First-principles data

PET-OMAD-S (machine-learned potential) run on Ag5Cu2 (space group C2/m) finished: volume of the unit cell = 212.0 Å³, number of atoms in the cell = 14
PET-OMat-S (machine-learned potential) run on ordered Sn0.5Si0.5O2 (space group Cmmm) finished: volume of the unit cell (12 atoms) = 122.7 Å³, volume per atom = 10.22 Å³
r2SCAN run on InAlO3 (space group R3m) finished: volume of the unit cell (hexagonal axes) = 163.0 Å³, number of formula units Z = 3
r2SCAN run on MnCoP2 (space group Pmc21) finished: volume of the unit cell = 93.52 Å³, number of atoms in the cell = 8, volume per atom = 11.69 Å³
PBEsol run on HgGa2S4 (mercury thiogallate) (space group Ama2) finished: volume of the unit cell (Z = 4) = 625.8 Å³, volume per atom = 22.35 Å³
PET-OMat-S (machine-learned potential) run on Pt3IrSi4 (space group Cm) finished: volume of the unit cell = 482.0 Å³, number of atoms in the cell = 32
PBEsol run on Sc2ZrS4 (space group Cmmm) finished: volume of the unit cell = 266.4 Å³, number of formula units Z = 2, volume per atom = 19.03 Å³
PW91 run on TaPO5 (space group P4/nmm) finished: volume of the unit cell (Z = 2) = 170.0 Å³, volume per atom = 12.15 Å³
r2SCAN run on CoAl5(BO3)6 (space group P-3) finished: volume of the unit cell = 237.0 Å³, number of atoms in the cell = 30, volume per atom = 7.900 Å³
PBE run on WTiO4 (space group Cmmm) finished: volume of the unit cell = 133.1 Å³, number of atoms in the cell = 12
r2SCAN run on SrNi4Sn2 (space group I4/mcm) finished: volume of the unit cell = 474.3 Å³, number of formula units Z = 4
r2SCAN run on WC (tungsten carbide) (space group P63/mmc) finished: volume of the unit cell = 42.14 Å³, number of formula units Z = 2, volume per atom = 10.53 Å³
optB88-vdW run on MnF3 (space group Pm-3m) finished: volume of the unit cell = 56.27 Å³, number of atoms in the cell = 4
r2SCAN+U run on ZrV6O8 (space group I-42m) finished: volume of the unit cell (Z = 2) = 327.3 Å³
r2SCAN+rVV10 run on PbLuMn2Te8 (space group Amm2) finished: volume of the unit cell (Z = 2) = 771.1 Å³
PBE run on CdHgSnTe4 (space group I-4) finished: volume of the unit cell (Z = 2) = 518.5 Å³
PET-OMat-S (machine-learned potential) run on Cu3AuAl4 (space group P4/mmm) (remark: doubtful: it relaxed to a cell whose proportions differ from the given one's by over 8%) finished: volume of the unit cell = 113.1 Å³, number of formula units Z = 1
r2SCAN run on Cs2S2O7 (cesium pyrosulfate) (space group C2) finished: volume of the unit cell (Z = 2) = 458.7 Å³
MACE-MPA-0 (machine-learned potential) run on half-Heusler ErNiSb (space group F-43m) finished: volume of the unit cell = 253.4 Å³, number of atoms in the cell = 12
PBEsol run on VO (vanadium monoxide) (space group F-43m) (remark: not the ground state; doubtful) finished: volume of the unit cell (Z = 4) = 90.76 Å³
r2SCAN+rVV10 run on VNi2Si3 (space group P-4m2) finished: volume of the unit cell = 78.80 Å³, number of formula units Z = 1, volume per atom = 13.13 Å³
r2SCAN+U+rVV10 run on Cs2MoBrCl5 (space group I4mm) finished: volume of the unit cell = 546.8 Å³, number of atoms in the cell = 18, volume per atom = 30.38 Å³
PBEsol run on HfTa2Mn3 (space group P4/mmm) finished: volume of the unit cell (Z = 1) = 85.52 Å³
SevenNet-0 (machine-learned potential) run on CdZn2Al2O6 (space group R3m) finished: volume of the unit cell (hexagonal axes, Z = 3) = 379.8 Å³